According to HSE06 + SOC, Nb₂Rh₂GaSb [I-42d] has a ratio of electrical conductivity to relaxation time at 600 K without doping of 0.00096 ×10¹⁸ per Ω m s and a ratio of electrical conductivity to relaxation time at 900 K without doping of 0.035 ×10¹⁸ per Ω m s. According to r2SCAN + SOC, cobaltite (CoAsS) (remark: The undoped crystal's own electrons and holes change the coefficient by 10 μV/K or more up to 10¹⁸ per cm³ at 900 K, and the second set's often at heavier doping and lower temperature too. Those values hang on the gap, and on giving electrons and holes the same relaxation time. r2SCAN usually makes a gap too narrow. HSE06 gives these bands a gap of 1.73 eV) has a ratio of electrical conductivity to relaxation time at 600 K without doping of 0.00053 ×10¹⁸ per Ω m s and a ratio of electrical conductivity to relaxation time at 900 K without doping of 0.033 ×10¹⁸ per Ω m s. At the r2SCAN + SOC level, ZnSnAsP [R3m] (remark: The undoped crystal's own electrons and holes change the coefficient by 10 μV/K or more up to 10¹⁹ per cm³ at 600 K and up to 10¹⁹ at 900 K, and the second set's often at heavier doping and lower temperature too. Those values, of which some even have their sign reversed, hang on the gap, and on giving electrons and holes the same relaxation time. r2SCAN usually makes a gap too narrow. HSE06 gives these bands a gap of 0.57 eV) shows a ratio of electrical conductivity to relaxation time at 300 K without doping of 0.013 ×10¹⁸ per Ω m s, a ratio of electrical conductivity to relaxation time at 600 K without doping of 0.33 ×10¹⁸ per Ω m s and a ratio of electrical conductivity to relaxation time at 900 K without doping of 1.5 ×10¹⁸ per Ω m s. At the HSE06 + SOC level, wurtz-stannite Ag₂CdGeS₄ shows a σ_a/τ (undoped, 900 K) of 0.00012 ×10¹⁸ per Ω m s, an intrinsic σ/τ along b at 900 K of 9e-05 ×10¹⁸ per Ω m s and an undoped electrical conductivity over relaxation time along the c axis at 900 K of 9.4e-05 ×10¹⁸ per Ω m s. According to HSE06 + SOC, Ga5As3S3 [Pmm2] has a σ_a/τ (undoped, 900 K) of 0.00021 ×10¹⁸ per Ω m s, an intrinsic σ/τ along b at 900 K of 4.8e-05 ×10¹⁸ per Ω m s and an undoped electrical conductivity over relaxation time along the c axis at 900 K of 8.5e-05 ×10¹⁸ per Ω m s. At the r2SCAN + SOC level, Ga4Sb3As [I-42m] (remark: The undoped crystal's own electrons and holes change the coefficient by 10 μV/K or more up to 10¹⁸ per cm³ at 600 K and up to 10¹⁹ at 900 K, and the second set's often at heavier doping and lower temperature too. Those values, of which some even have their sign reversed, hang on the gap, and on giving electrons and holes the same relaxation time. r2SCAN usually makes a gap too narrow. HSE06 gives these bands a gap of 0.73 eV) shows a σ_a/τ (undoped, 300 K) of 0.0013 ×10¹⁸ per Ω m s, a σ_a/τ (undoped, 600 K) of 0.10 ×10¹⁸ per Ω m s, a σ_a/τ (undoped, 900 K) of 0.65 ×10¹⁸ per Ω m s, an undoped electrical conductivity over relaxation time along the c axis at 300 K of 0.0012 ×10¹⁸ per Ω m s, an undoped electrical conductivity over relaxation time along the c axis at 600 K of 0.10 ×10¹⁸ per Ω m s and an undoped electrical conductivity over relaxation time along the c axis at 900 K of 0.60 ×10¹⁸ per Ω m s. According to r2SCAN + SOC, 2H-AgGaO₂ (remark: The undoped crystal's own electrons and holes change the coefficient by 10 μV/K or more up to 10¹⁸ per cm³ at 900 K, and the second set's often at heavier doping and lower temperature too. Those values hang on the gap, and on giving electrons and holes the same relaxation time. r2SCAN usually makes a gap too narrow. HSE06 gives these bands a gap of 2.05 eV) has a ratio of electrical conductivity to relaxation time at 900 K without doping of 0.017 ×10¹⁸ per Ω m s. According to HSE06 + SOC, In₅SnSb₃Te [P1] has a σ/τ (no doping, third principal direction, T = 300 K) of 0.084 ×10¹⁸ per Ω m s, a σ/τ (no doping, third principal direction, T = 600 K) of 0.55 ×10¹⁸ per Ω m s and a σ/τ (no doping, third principal direction, T = 900 K) of 1.2 ×10¹⁸ per Ω m s. According to r2SCAN + SOC, Ag2HgSnTe2Se2 [Fmm2] (remark: The undoped crystal's own electrons and holes change the coefficient by 10 μV/K or more up to 10¹⁹ per cm³ at 300 K, up to 10²⁰ at 600 K and up to 10²⁰ at 900 K, and the second set's often at heavier doping and lower temperature too. Those values, of which some even have their sign reversed, hang on the overlap, and on giving electrons and holes the same relaxation time. r2SCAN can close a real gap. HSE06 gives these bands a gap of 0.12 eV) has a ratio of electrical conductivity to relaxation time at 300 K without doping of 1.1 ×10¹⁸ per Ω m s, a ratio of electrical conductivity to relaxation time at 600 K without doping of 3.2 ×10¹⁸ per Ω m s and a ratio of electrical conductivity to relaxation time at 900 K without doping of 6.2 ×10¹⁸ per Ω m s. At the r2SCAN + SOC level, CuAl₃P₂Se₂ [P-4m2] (remark: The undoped crystal's own electrons and holes change the coefficient by 10 μV/K or more up to 10¹⁸ per cm³ at 900 K, and the second set's often at heavier doping and lower temperature too. Those values hang on the gap, and on giving electrons and holes the same relaxation time. r2SCAN usually makes a gap too narrow. HSE06 gives these bands a gap of 1.87 eV) shows a σ_a/τ (undoped, 600 K) of 0.00020 ×10¹⁸ per Ω m s, a σ_a/τ (undoped, 900 K) of 0.016 ×10¹⁸ per Ω m s, an undoped electrical conductivity over relaxation time along the c axis at 600 K of 3.2e-05 ×10¹⁸ per Ω m s and an undoped electrical conductivity over relaxation time along the c axis at 900 K of 0.0035 ×10¹⁸ per Ω m s. According to r2SCAN + SOC, Li₇Sn₂ [Cmmm] (remark: The undoped crystal's own electrons and holes change the coefficient by 10 μV/K or more up to 10²⁰ per cm³ at 300 K, up to 10²¹ at 600 K and up to 10²¹ at 900 K, and the second set's often at heavier doping and lower temperature too. Those values, of which some even have their sign reversed, hang on the overlap, and on giving electrons and holes the same relaxation time. r2SCAN can close a real gap. HSE06 gives these bands no gap) has a σ_a/τ (undoped, 300 K) of 99 ×10¹⁸ per Ω m s, a σ_a/τ (undoped, 600 K) of 100 ×10¹⁸ per Ω m s, a σ_a/τ (undoped, 900 K) of 100 ×10¹⁸ per Ω m s, an intrinsic σ/τ along b at 300 K of 30 ×10¹⁸ per Ω m s, an intrinsic σ/τ along b at 600 K of 33 ×10¹⁸ per Ω m s and an intrinsic σ/τ along b at 900 K of 36 ×10¹⁸ per Ω m s. According to r2SCAN + SOC, Ca₂Mg₂CuP₃ [P6₃/mmc] (remark: The undoped crystal's own electrons and holes change the coefficient by 10 μV/K or more up to 10¹⁹ per cm³ at 900 K, and the second set's often at heavier doping and lower temperature too. Those values hang on the gap, and on giving electrons and holes the same relaxation time. r2SCAN usually makes a gap too narrow. HSE06 gives these bands a gap of 1.15 eV) has a σ_a/τ (undoped, 600 K) of 0.011 ×10¹⁸ per Ω m s and a σ_a/τ (undoped, 900 K) of 0.21 ×10¹⁸ per Ω m s.